Computed values

Calculations on a (100)-oriented monoclinic SrVN2 surface [No. 14] (top layer Sr, then N, from the bulk band edges) with r2SCAN yield a surface ionization energy of 2.11 eV.

With r2SCAN+rVV10, we obtain for GaRhSe3 [P21/m] an energy of formation of -0.54 eV/atom.

Calculations on tetragonal TiS2 [No. 87] with r2SCAN yield an electron mass (in the ab plane) of 4.7 m_e and an electron mass (along c) of 0.30 m_e. As measured, TiS2 (C6, P-3m1) has an electron mass of 1.5 m_e (single crystal, 9e+20 carriers per cm³, 298 K, n-type, Ti-rich).

Calculations on monoclinic SrCr5Se8 [No. 8] with r2SCAN yield a nearest neighbours (Cr–Se) of 2.47 Å and a nearest neighbours (Sr–Se) of 3.19 Å.

With r2SCAN+rVV10, we obtain for Hg2SeS [I-42d] a mean Bader basin volume (Hg) of 26.2 Å³, a mean Bader basin volume (Se) of 30.3 Å³ and a mean Bader basin volume (S) of 26.2 Å³.

With PBEsol, we obtain for O at the F position in cubic KFeF3 [No. 221] (O doping level: 4.17%) a density of states within about 0.4 eV of the Fermi level of 0.590 states/eV per atom, a spin polarisation near the Fermi level of -99.03 % and a net spin moment of the cell of 33 μB.

With r2SCAN+SOC, we obtain for holes in wurtzite-derived Mg2SbN3 a Seebeck coefficient at 300 K (doping 1e+18 per cm³) of 572 μV/K, a Seebeck coefficient at 300 K (doping 1e+19 per cm³) of 376 μV/K, a Seebeck coefficient at 300 K (doping 1e+20 per cm³) of 191 μV/K and a Seebeck coefficient at 300 K (doping 1e+21 per cm³) of 87 μV/K.

With r2SCAN, we obtain for La2AlSi [Amm2] an energy of formation of -0.67 eV/atom.